DFT results

At the HSE06 hybrid DFT level, a Re-for-Hf substitution in a-HfO2 (remark: this method missed its lab check; a learned potential made the glass) shows a standard deviation over sites of the vertical level above valence band (charge 0 to -1) of 0.26 eV and a standard deviation over sites of the vertical level above valence band (charge -1 to 0) of 0.65 eV.

At the HSE06 hybrid DFT level, a vanadium-for-Al substitution in a-Al2O3 (remark: this method missed its lab check; a learned potential made the glass) shows a standard deviation over sites of the vertical level above valence band (charge +2 to +1) of 0.54 eV, a standard deviation over sites of the vertical level above valence band (charge +1 to 0) of 0.72 eV, a standard deviation over sites of the vertical level above valence band (charge 0 to +1) of 0.47 eV and a standard deviation over sites of the vertical level above valence band (charge -1 to 0) of 0.40 eV.

According to HSE06 hybrid DFT, a vanadium-for-Si substitution in a-Si3N4 (remark: this method missed its lab check in oxides; a learned potential made the glass; only 2 of 6 sites gave a value) has a standard deviation over sites of the vertical level above valence band (charge -2 to -1) of 0.25 eV.

At the HSE06 hybrid DFT level, Ir on In's site in amorphous InGaZnO4 (remark: this method missed its lab check; a learned potential made the glass) shows a standard deviation over sites of the vertical level above valence band (charge +2 to +1) of 0.34 eV, a standard deviation over sites of the vertical level above valence band (charge +1 to +2) of 0.31 eV, a standard deviation over sites of the vertical level above valence band (charge 0 to +1) of 0.34 eV, a standard deviation over sites of the vertical level above valence band (charge -1 to 0) of 0.21 eV and a standard deviation over sites of the vertical level above valence band (charge -2 to -1) of 0.36 eV.

According to HSE06 hybrid DFT, a N-for-O substitution in a-HfSiO4 (remark: this method missed its lab check; a learned potential made the glass; only 2 of 6 sites gave a value) has a standard deviation over sites of the vertical level above valence band (charge +1 to 0) of 0.18 eV.

According to HSE06 hybrid DFT, a P-for-Ta substitution in a-Ta2O5 (remark: this method missed its lab check; a learned potential made the glass; only 3 of 6 sites gave a value) has a standard deviation over sites of the vertical level above valence band (charge +1 to 0) of 0.16 eV.

At the HSE06 hybrid DFT level, interstitial H in a-Al3NO3 (remark: this method missed its lab check in oxides; a learned potential made the glass) shows a standard deviation over sites of the vertical level above valence band (charge -1 to 0) of 0.46 eV.

According to HSE06 hybrid DFT, interstitial Cu in a-TiO2 (remark: this method missed its lab check; a learned potential made the glass; often inside a band) has a standard deviation over sites of the vertical level above valence band (charge +2 to +3) of 0.11 eV.

At the HSE06 hybrid DFT level, a C-for-O substitution in a-TeO2 (remark: this method missed its lab check; a learned potential made the glass; only 2 of 6 sites gave a value) shows a standard deviation over sites of the vertical level above valence band (charge 0 to +1) of 0.17 eV.

At the HSE06 hybrid DFT level, a Pd-for-Si substitution in a-SiO2 (remark: this method missed its lab check; a learned potential made the glass; HSE06 spreads holes too much in silica) shows a standard deviation over sites of the vertical level above valence band (charge +1 to 0) of 0.41 eV, a standard deviation over sites of the vertical level above valence band (charge 0 to -1) of 0.32 eV, a standard deviation over sites of the vertical level above valence band (charge -1 to 0) of 0.13 eV, a standard deviation over sites of the vertical level above valence band (charge -1 to -2) of 0.17 eV and a standard deviation over sites of the vertical level above valence band (charge -2 to -1) of 0.48 eV.

At the HSE06 hybrid DFT level, interstitial Mg in a-Ga2O3 (remark: this method missed its lab check; a learned potential made the glass; only 2 of 6 sites gave a value) shows a standard deviation over sites of the vertical level above valence band (charge 0 to +1) of 0.33 eV.

At the HSE06 hybrid DFT level, interstitial Cl in amorphous La2Hf2O7 (remark: this method missed its lab check; a learned potential made the glass) shows a standard deviation over sites of the vertical level above valence band (charge 0 to -1) of 0.27 eV.